Calculations on ZrNbMoO6(AsO4) (space group P42) with r²SCAN+rVV10 yield a volume per atom of 13.2 A^3/atom.
With HSE06, we obtain for BaBi2O6 (010) (space group Fddd) (BaBi2O6 termination above BaBi2O6, from the bulk band edges) a surface electron affinity of 4.99 eV.
With r²SCAN, we obtain for Mg2InN (space group R-3m) an unscreened Drude ħω_p of 5.12 eV, an unscreened plasma energy (minimum over polarisation directions) of 1.87 eV, a lowest plasmon energy ħω_pl of 5.37 eV, a −ε1/ε2 at 633 nm of 1.8 and a fraction of incident sunlight absorbed by an opaque specimen of 34 %.
With RPA, on RPBE's structures, we obtain for Sr2IrZn (0001) (space group R3m) a RPA adsorption energy of CO of -0.79 eV.
With HSE06 + SOC, we obtain for electrons as charge carriers in Sr3Ga2P4 (space group C2/c) a max. power factor/τ (Seebeck magnitude ≥ 100 μV/K, T = 300 K) of 17 ×10¹⁰ W/(m K² s).
Calculations on Li2Nb2OsIrGa2 (space group P-4m2) with r²SCAN yield a real relative permittivity (n² − k²) at 633 nm of 14 and an imaginary part of the dielectric function at 633 nm of 21.
Calculations on Ge-site Ga (GaGe) in pyrochlore lutetium digermanate (space group Fd-3m) (1-in-8 replacement) with r²SCAN yield a ΔE_sub of 1.74 eV.
In experiments on CaO (cubic, Fm-3m), the formation enthalpy is -634.9 kJ/mol (298 K). Calculations on CaO (space group Cmcm) with SCAN yield a formation energy per atom of -3.19 eV/atom.